Calculated properties

MnCo7 (space group Fm-3m, #225) / TM / cell volume (32 atoms): 347.4 Å³
Tl2LiInCl6 (space group P-3m1, #164) / PBE / conventional cell volume: 285.4 Å³ / number of formula units Z: 1
BiAu2SbTe2 (space group Cc) / r2SCAN+rVV10 / volume of the unit cell (Z = 4): 666.7 Å³
Mo4S5Se2Te (space group P3m1, #156) / r2SCAN+D3(BJ) / cell volume V: 232.0 Å³ / number of formula units Z: 1
Ga3Al2As5 (space group Imm2, #44) / PET-MAD-S 1.6 (machine-learned potential) / unit cell volume (20 atoms): 457.3 Å³ / volume per atom: 22.86 Å³
SrCdTc2O8 (space group I-4, #82) / r2SCAN / unit cell volume: 324.2 Å³ / number of atoms in the cell: 24
InAuO (space group Pma2) / rev-vdW-DF2 / unit cell volume (12 atoms): 243.5 Å³ / volume per atom: 20.29 Å³
gamma-germanium(II) telluride / r2SCAN+rVV10 / volume of the unit cell (Z = 4): 213.7 Å³
2H-gallium(III) antimonide / PET-OMat-S (machine-learned potential) / conventional cell volume (Z = 2): 120.1 Å³ / volume per atom: 30.04 Å³
RbNaIn2Si2 (space group P4mm) / HSEsol / volume of the conventional unit cell: 165.4 Å³ / number of formula units Z: 1 / volume per atom: 27.56 Å³
Hf2Te3 (space group C2/m, #12) / r2SCAN+rVV10 / cell volume (Z = 4): 549.2 Å³ / volume per atom: 27.46 Å³
Hg6Si3Te11 (space group P1, #1) / r2SCAN / volume of the unit cell: 688.2 Å³ / number of atoms in the cell: 20 / volume per atom: 34.41 Å³
RuCo2NiSi8 (space group Pmmm, #47) / PET-OMat-S (machine-learned potential) / volume of the conventional unit cell: 163.0 Å³ / number of atoms in the cell: 12 / volume per atom: 13.58 Å³
Ag2Te2S (space group C2/m, #12) / PET-OMAD-S (machine-learned potential) / conventional cell volume: 523.1 Å³ / number of formula units Z: 4
KLiNb2O6 (space group R3, #146) / PBEsol / cell volume V (hexagonal axes): 372.4 Å³ / number of atoms in the cell: 30
MoCu6Al (space group P4/mmm, #123) / PET-OMat-S (machine-learned potential) / conventional cell volume (8 atoms): 102.4 Å³
Nb (space group Im-3m) / PBEsol / unit cell volume (2 atoms): 35.43 Å³ / volume per atom: 17.71 Å³
Pt4Si3Ge (space group Pm, #6) / PET-OMat-S (machine-learned potential) / volume of the conventional unit cell: 125.6 Å³ / number of atoms in the cell: 8
Si5C (space group P3m1, #156) / MACE-MPA-0 (machine-learned potential) / cell volume (Z = 1): 102.3 Å³ / volume per atom: 17.05 Å³
Y2AgSi (space group Fm-3m) / r2SCAN / unit cell volume: 361.9 Å³ / number of atoms in the cell: 16
Hg2Be2SeTe3 (space group P3m1, #156) / PET-OMAD-S (machine-learned potential) / volume of the unit cell: 212.7 Å³ / number of formula units Z: 1
MgRh2Al (space group P4/mmm) / PBEsol / cell volume: 55.31 Å³ / number of atoms in the cell: 4
CoIn8 (space group P-62m, #189) / r2SCAN / unit-cell volume (Z = 1): 211.1 Å³ / volume per atom: 23.46 Å³
Ba2BiO4 (space group I4/mmm) / r2SCAN / cell volume V (14 atoms): 257.3 Å³ / volume per atom: 18.38 Å³